Compound & Symmetry & System & Method & Remark & Result \\
\hline
intermetallic SrCaAu$_4$ & P6/mmm & - & r2SCAN meta-GGA & - & magnitude of e²qQ/h at the Ca site 0.689 MHz; highest Ca NQR frequency 0.148 MHz \\
lithium gallium selenide & P-4m2 & - & PET-MAD-S 1.6 (machine-learned potential) & - & lowest zone-center optical phonon frequency (negative if imaginary) 80.88 1/cm \\
intermetallic LiZn$_3$ & P6$_3$/mmc & - & DFT (PBEsol) & - & volume per atom 13.5 Å³/atom \\
barium manganese phosphide (Ba$_2$MnP$_2$) & Ibam & - & r2SCAN+rVV10 & - & shortest Mn–P distance 2.49 Å; shortest Ba–Mn distance 3.29 Å \\
potassium hexafluororhodate(IV) & P-3m1 & - & r2SCAN and HSE06 & - & highest polar LO phonon frequency 642 1/cm \\
Ba2WO3F4 & Cc & - & r2SCAN meta-GGA & - & elastic stiffness C44 29.3 GPa; elastic stiffness C55 37.5 GPa; elastic stiffness C66 33.4 GPa; elastic stiffness C15 -17.3 GPa; elastic stiffness C25 2.7 GPa; elastic stiffness C35 -14.9 GPa \\
HfTa(PO4)3 & R3c & - & r2SCAN meta-GGA & - & r.m.s. amplitude of thermal vibration of Hf along the c-axis at T = 298 K 0.069 Å; rms displacement of Hf perpendicular to c at 298 K 0.066 Å; r.m.s. amplitude of thermal vibration of Ta along the c-axis at T = 298 K 0.065 Å; rms displacement of Ta perpendicular to c at 298 K 0.061 Å; r.m.s. amplitude of thermal vibration of P along the c-axis at T = 298 K 0.079 Å; rms displacement of P perpendicular to c at 298 K 0.071 Å \\
Pm-3n Mo3Ge(100) on Fm-3m PbS(100) & - & - & r2SCAN+rVV10 & this method failed a lab check: work of separation & work of interfacial separation 1.96 J/m² \\
sodium copper plutonium telluride (NaCuPuTe$_3$) & Cmcm & - & r2SCAN+rVV10 & - & formation enthalpy -0.90 eV per atom \\
yttrium magnesium carbide (Y$_2$MgC) & P6$_3$/mmc & - & r2SCAN meta-GGA & - & V$_{zz}$(Y) 0.63 ×10²¹ V/m²; η$_Q$(Y) 0.00; V$_{zz}$(Mg) -1.35 ×10²¹ V/m²; η$_Q$(Mg) 0.00; magnitude of e²qQ/h at the Mg site 6.48 MHz; highest Mg NQR frequency 1.94 MHz \\
nickel rhodium tin boride (Ni$_2$Rh$_4$Sn$_2$B) & I4/mmm & neutral point defect V$_{\mathrm{B}}$, B-rich & r2SCAN meta-GGA & - & E$_{form}$ 1.64 eV \\
wurtzite cadmium selenide & P6$_3$mc & - & r2SCAN+rVV10 & - & root-mean-square displacement of Cd along one axis at 0 K 0.048 Å; root-mean-square displacement of Se along one axis at 0 K 0.046 Å \\
intermetallic Ca$_2$PdCuAl$_4$ & Amm2 & (010) facet, 10.4 Å thick film & vdW-DF2 & - & calculated E$_g$ 0.00 eV \\
intermetallic PdAl & R-3 & - & r2SCAN meta-GGA & - & elastic stiffness C11 283 GPa; elastic stiffness C12 112 GPa; elastic stiffness C13 104 GPa; elastic stiffness C33 287 GPa; elastic stiffness C44 55.3 GPa; elastic stiffness C14 11.8 GPa \\
C18H34CoN4O14 & P-1 & - & r2SCAN+rVV10 & - & shortest Co–O distance 2.04 Å \\
intermetallic V$_2$MnRu & P4/mmm & - & r2SCAN meta-GGA & - & magnetization M 0.06 μB/atom \\